DFT results

KO$_9$W$_3$ (space group P6/mmm, hexagonal) was studied in r2SCAN meta-GGA, where its magnetic moment per formula unit equals 0.00 μB.